Simulation summary

Q: What does DFT-r2SCAN give for Al2 Ru3 Ti1 (P4/mmm, tetragonal)?
A: The plasma energy is 5.87 eV, the rms Fermi velocity ⟨v_F²⟩^(1/2) is 5.01 ×10⁵ m/s, the ρλ is 8.37 ×10⁻¹⁶ Ω m², the minimum plasma frequency is 5.55 eV, the maximum Drude plasma frequency is 6.02 eV and the ρλ product along the best axis is 8.20 ×10⁻¹⁶ Ω m².

Task: estimate the r²SCAN + SOC result for Ca1 O4 Pd3 (Pm$\bar{3}$n, cubic) (remark: The undoped crystal's own electrons and holes change the coefficient by 10 μV/K or more up to 10²⁰ per cm³ at 300 K, up to 10²¹ at 600 K and up to 10²¹ at 900 K, and the second set's often at heavier doping and lower temperature too. Those values, of which some even have their sign reversed, hang on the overlap, and on giving electrons and holes the same relaxation time. r2SCAN can close a real gap).
Answer: thermoelectric power of the undoped crystal at 300 K -9 μV K⁻¹, thermoelectric power of the undoped crystal at 600 K 19 μV K⁻¹ and thermoelectric power of the undoped crystal at 900 K 26 μV K⁻¹

Q: What does DFT-r2SCAN give for Cd1 P14 Sn1 (Pnma, orthorhombic)?
A: The distance to the convex hull is 0.0 meV per atom, the cohesive energy is 3.31 eV atom⁻¹, the crystallographic density D$_{x}$ is 3.06 g cm⁻³ and the spin-orbit-corrected formation energy per atom is -0.079 eV atom⁻¹.

Task: estimate the PBEsol+DMFT result for Mo8 V1 (I4/mmm, tetragonal).
Answer: largest long-lived d-shell local moment in the paramagnetic state 0.111 μ_B, largest instantaneous d-shell magnetic moment 1.818 μ_B and quasiparticle mass enhancement 1.119

Q: What does DFT-r2SCAN give for Cd1 Se1 Sn1 Te1 (R3m, rhombohedral)?
A: The orientationally averaged effective hole mass (harmonic average) is 0.333 m_e.

Task: estimate the DFT-r2SCAN result for Cl12 Co1 Sc7 (R$\bar{3}$, rhombohedral).
Answer: C$_{11}$ 56.6 GPa, C$_{12}$ 15.6 GPa, C$_{13}$ 13.3 GPa, C$_{33}$ 61.6 GPa, C$_{44}$ 19.2 GPa and C$_{14}$ 4.9 GPa

Task: estimate the r²SCAN+rVV10 result for Tl(H2)(SeH) (P21/c).
Answer: heat of formation -0.11 eV atom⁻¹

Q: What does DFT-r2SCAN give for the (11-1) surface of NiIrO4 (P2/c)?
A: The electron work function is 6.18 eV.